DFT results

Formula  Space group  Functional  Remark  Result
NbSe2Br2  C2/m, No. 12  rVV10  -  magnetic moment 0.00 μB/formula unit
Hf3TaSn2B6  P3m1, No. 156  r²SCAN  -  magnetic moment per formula unit 0.00 μB
CdFeZnF6  Cc, No. 9  PBE+U  another spin order may be lower  net moment per formula unit 4.00 μB
NaBO2  R-3m, No. 166  r²SCAN  -  total spin moment 0.00 μB/formula unit